Calculations on Ba5SrTiO8 (space group Immm) with r²SCAN (remark: doubtful: the cell and its end members may not have kept one structure) yield an energy of mixing from Sr6TiO8 and Ba6TiO8 in the Fm-3m structure of 11.59 meV/atom.